Computed values

BeAlH5 in P2_1, #4 | the RPA on a reaction (on r²SCAN's orbitals) | RPA H2 release energy 0.17 eV per molecule